First-principles data

With HSE06@PBE, we obtain for magnesite (MgCO3) (R-3c) a calculated band gap of 7.17 eV. Calculations on Bi3CuTe4Br2 (No. 157) with DFT-HSE06 yield a calculated band gap of 1.43 eV.